In₄PSb₃ (R3m), -3% biaxial strain in the (0001) plane / OFR2 / D(E) averaged from about 0.2 eV below to about 0.2 eV above E_F 0.041 states/eV per atom
RbLiMnI4 (I-4) / r2SCAN+U+rVV10 / principal EFG component V_zz at the I site 21.1 ×10²¹ V/m² / asymmetry parameter of the electric field gradient at I 0.06 / abs(C_Q) for I 351 MHz / highest pure quadrupole resonance frequency of iodine 105 MHz
GaZr₃O (Cmcm) / r²SCAN / elastic stiffness C44 66.2 GPa / elastic stiffness C55 105 GPa / elastic stiffness C66 127 GPa
cesium cadmium bromide (P6₃/mmc), conduction electrons / r2SCAN + spin-orbit coupling / max. power factor/τ (T = 300 K) 4.0 ×10¹⁰ W/(m K² s) / max. power factor/τ (T = 600 K) 12 ×10¹⁰ W/(m K² s) / max. power factor/τ (T = 900 K) 22 ×10¹⁰ W/(m K² s)
C₃H₁₃Cl₂N₃OPt (P1̄) / r2SCAN+rVV10 / electron effective mass for density of states calculations 4.6 m_e / effective density of states at the conduction band edge at 300 K 2.4e+20 per cm³ / energy distance from the lowest conduction band to the next 0.00 eV / effective mass (holes) 1.2 m_e / valence-band density-of-states effective mass 5.7 m_e / N_V (300 K) 3.4e+20 per cm³
Ta₃RuS₆ (P6₃22) / r²SCAN / avg. Bader vol. (Ru) 14.0 Å3 / avg. Bader vol. (Ta) 13.0 Å3 / avg. Bader vol. (S) 19.7 Å3
zinc telluride, +2.25% biaxial strain in the (111) plane / MS2 / E_strain 8.694 meV per atom / mean biaxial stress (tension positive) 2.224 GPa
P63/mmc NbSe2(0001) on Fm-3m Cu(110), fit 4 / r2SCAN+rVV10 / work of separation (WoS) 1.64 J m-2 / shortest interfacial contact distance 2.36 Å / contact potential difference Φ(NbSe₂) − Φ(Cu) 1.24 eV